Simulation summary

Compound; Symmetry; Case; measured; Method; Remark; Result
YAP (AlYO₃); -; -; formation enthalpy -1813.4 kJ/mol, or -3.7589 eV/atom (perovskite, 298 K); PBE0; -; formation enthalpy -3.49 eV per atom
GaZnLa₃Se₇; P6₃; Li_Zn, in the growth limit that most favours this defect; -; r²SCAN+rVV10 with HSE06 band edges; -; "defect formation energy of the +1 charge state for EF at the valence band edge 1.73 eV; defect formation energy of the 0 charge state for EF at the valence band edge 1.09 eV; defect formation energy of the -1 charge state for EF at the valence band edge 1.12 eV"
ullmannite-type IrSbSe; -; V_Sb; -; r²SCAN with HSE06 band edges; further charges may be stable; "transition level ε(+/2+) measured from the VBM 0.17 eV; transition level ε(+/2+) measured down from the CBM 1.74 eV; transition level ε(0/+) measured from the VBM 0.73 eV; transition level ε(0/+) measured down from the CBM 1.17 eV; transition level ε(-/0) measured from the VBM 1.03 eV; transition level ε(-/0) measured down from the CBM 0.87 eV"
Ca3CdS4; Pmmm; -; -; PBEsol; -; CBM effective mass 0.26 m₀
Sn₂Cu₂Ce; P4/nmm; -; -; r2SCAN; -; cell volume per atom 21.1 Å3/atom
CuCa₂O₃; Immm; -; -; HSEsol; -; density of electronic states g(E) within roughly 0.4 eV on either side of the Fermi level 0.086 states/eV per atom
P-4m2 AlGaAs2(100) [zincblende (110)] on P-3m1 Mg3Sb2(0001); -; -; -; r²SCAN+rVV10; -; "ideal work of separation 0.93 J m-2; shortest distance across the interface 2.54 Å; interfacial dipole 1.52 eV"
AgTeO₃; P2₁/m; hole carriers; -; r²SCAN + SOC; -; "maximum PF/τ at room temperature 12 ×10¹⁰ W/(m K² s); maximum PF/τ at 600 K 15 ×10¹⁰ W/(m K² s); maximum PF/τ at 900 K 14 ×10¹⁰ W/(m K² s)"
RhCa₄Sr; Immm; -; -; r2SCAN; -; "partial DOS of Sr 4d states at EF per eV and Sr atom 1.09; partial DOS of Ca 3d states at EF per eV and Ca atom 0.47; partial DOS of Rh 4d states at EF per eV and Rh atom 0.26"
Sb2Te; Cmcm; -; -; r²SCAN+rVV10; -; ρλ along the worst axis 13.6 ×10⁻¹⁶ Ω m²
Sn2SiS4; P21/c; electrons; -; r²SCAN + SOC; -; "Seebeck coefficient at room temperature and a carrier concentration of 1e+18 cm⁻³ -589 μV/K; Seebeck coefficient at room temperature and a carrier concentration of 1e+19 cm⁻³ -392 μV/K; Seebeck coefficient at room temperature and a carrier concentration of 1e+20 cm⁻³ -202 μV/K; Seebeck coefficient at room temperature and a carrier concentration of 1e+21 cm⁻³ -59 μV/K"
HgAg₄Ge₂S₇; Cc; 3d5/2 core orbital of germanium; -; HSE06; -; binding energy relative to the valence band maximum 29.61 eV
Fd-3m HfMo2(100) on P63/mmc NiAs(10-11); -; -; -; r²SCAN+rVV10; -; "ideal work of separation 4.31 J m-2; shortest distance across the interface 2.46 Å; contact potential -1.08 eV"
KHSeO₃; P1̄; -; KHSeO3 (phase not stated): formation enthalpy -773.49 kJ/mol (polycrystal, 298.15 K, solution calorimetry); r2SCAN; -; formation enthalpy -1.29 eV per atom
InCuS₂; R3m; electrons in the conduction band; -; r²SCAN + SOC; The undoped crystal's own electrons and holes change the coefficient by 10 μV/K or more up to 10²⁰ per cm³ at 300 K, up to 10²⁰ at 600 K and up to 10²⁰ at 900 K, and the second set's often at heavier doping and lower temperature too. Those values hang on the overlap, and on giving electrons and holes the same relaxation time. r2SCAN can close a real gap. HSE06 gives these bands a gap of 0.02 eV; "maximum PF/τ at room temperature 5.1 ×10¹⁰ W/(m K² s); maximum PF/τ at 600 K 8.9 ×10¹⁰ W/(m K² s); maximum PF/τ at 900 K 22 ×10¹⁰ W/(m K² s)"
Ti₆Zr₃CN₂; C2/m; -; -; r2SCAN; -; density of electronic states g(E) within roughly 0.4 eV on either side of the Fermi level 0.654 states/eV per atom